DFT results

| Formula | Symmetry | Method | Result |
|---|---|---|---|
| La4SbSe2S | Fmmm | PET-MAD-S 1.6 (machine-learned potential) | unit cell volume (Z = 8) 1873 Å³ |
| SrAlSiN3 | P21 | HSE06 | unit cell volume 146.0 Å³; number of formula units Z 2 |